Simulation summary

Compound, Space group, System, Functional, Remark, Result
MoLuO4, C2/c, "(010) facet, terminated by 2 O over Lu", r2SCAN+U, -, local magnetic moment of the topmost Mo atoms 0.45 μ_B
GaScSr2S5, Cmc21, "S monovacancy, 4a (0, 0.29, 0.02)", HSE, further charges may be stable, double donor level (2+/+) above Ev 2.13 eV; double donor level (2+/+) below Ec 0.80 eV; donor level (+/0) above Ev 2.80 eV; donor level (+/0) below Ec 0.13 eV